DFT results

According to PET-OMAD-S (machine-learned potential), TlNaCdSnS4 (I-4) has an enthalpy of formation of -0.61 eV/atom.